DFT results

Calculations on Na5Ta12N20 (space group C2/m, monoclinic) with r²SCAN yield a rigidity modulus of 92 GPa and an elastic modulus (E) of 229 GPa.
Calculations on CaZn2AlSn (space group F222) with HSE06 yield a calculated band gap of 0.00 eV.
With MACE-MPA-0 (machine-learned potential), we obtain for YTiAl4 (space group F-43m, cubic) a softest optical mode frequency at q = 0 (negative if unstable) of 142.9 1/cm.
With r²SCAN, we obtain for InGa12Al6 (space group R-3m, rhombohedral) a Ga 4p orbital occupancy per atom of 2.0, an EF-referenced center of mass of the occupied Ga 4p partial DOS of -3.91 eV, an Al 3p orbital occupancy per atom of 1.9 and an EF-referenced center of mass of the occupied Al 3p partial DOS of -4.57 eV.
With PET-OMat-S (machine-learned potential), we obtain for SrMg3Pd2 (space group P6/mmm, hexagonal) a bulk modulus K of 51 GPa.
Calculations on Ca3Lu3As2PS3 (space group Cm) with r²SCAN+D3(BJ) yield a formation energy from the elements of -2.08 eV per atom.
Calculations on CsK2TlCl4 (space group P2/m) with PBEsol yield a hole conductivity effective mass (directional harmonic mean) of 1.747 m_e, a modulus of rigidity (Hill average) of 8.44 GPa, an aggregate Young's modulus Y (VRH) of 21.96 GPa, a median energy of optical transitions of 8.626 eV and an isotropic Poisson ratio (VRH) of 0.301.
Calculations on Dy2OS2 (space group P2_1/c, monoclinic) (at 300 K) with r²SCAN yield a κ_lat of 3.8 W/(m K), a κ_lat without phonon-isotope scattering of 3.8 W/(m K), a lattice thermal conductivity at a grain size of 100 nm of 2.5 W/(m K), a lattice component of thermal diffusivity of 2.0 mm²/s, a volumetric heat capacity at constant volume of 1.92 MJ/(m³ K) and a heat-capacity-weighted anharmonic phonon linewidth as a percentage of frequency of 1.5.
Calculations on Zr3TaAu8 (space group Immm, orthorhombic) (on the lattice of TaNb3Au8) with HSE06 yield an electronic density of states near the Fermi level (within about 0.4 eV) of 0.337 states/eV per atom.
With r²SCAN, we obtain for BaSrGa2Si2 (space group P-3m1, trigonal) a plasma frequency of 3.6 eV, an rms Fermi velocity of 0.58 ×10⁶ m/s, a logarithmic average phonon frequency ω_log of 5.9 meV, a coupling-weighted RMS phonon energy of 10 meV, an Eliashberg function moment 2∫ω α²F(ω) dω of 160 meV² and a λ-weighted median phonon energy of 4.8 meV.
With PBEsol, we obtain for WC-type MoC an electronic density of states near the Fermi level (within about 0.2 eV) of 0.213 states/eV per atom, an average vF of 5.672 10⁵ m/s, a modulus of rigidity (Hill average) of 255.4 GPa, an aggregate Young's modulus Y (VRH) of 623.3 GPa, a C11 of 649.4 GPa and a C12 of 229.4 GPa.
Calculations on Na2Ti2NbTe5 (space group Pmm2, orthorhombic) (double counting: fixed, bands: pbesol, kelvin: 600) with PBEsol+DMFT at 600 K with a fixed double counting yield a magnetic-ion character at the poorer band edge in DMFT, set to 0 if gapless or if a wide band determines the gap of 0.00 %.
With r²SCAN, we obtain for Cu2BeO4 (space group Pnma, orthorhombic) a volume per atom of 8.8 Å^3/atom.
With r²SCAN+rVV10, we obtain for Pt (111)/SrCaSi (001) (remark: this method failed a lab check: work of separation) a work of separation of 3.21 J m-2.
Calculations on Hf on Ge's site next to a vacancy of O in alpha-quartz GeO2 (space group P3121) with r²SCAN yield a binding energy Eb for Hf_Ge⁰ + V_O⁺² → (Hf_Ge–V_O)⁺² (positive if bound) of 1.02 eV and a binding energy Eb for Hf_Ge⁰ + V_O⁰ → (Hf_Ge–V_O)⁰ (positive if bound) of -0.55 eV.
With r²SCAN+rVV10, we obtain for Cs2RbInSb2 (space group Ibam) a principal EFG component Vzz at the Cs site of -8.25 ×10²¹ V/m², a ηQ(Cs) of 0.58, a magnitude of e²qQ/h at the Cs site of 0.684 MHz, a position of the highest-frequency peak in the cesium NQR spectrum of 0.141 MHz, a principal EFG component Vzz at the Rb site of -6.25 ×10²¹ V/m² and a ηQ(Rb) of 0.56.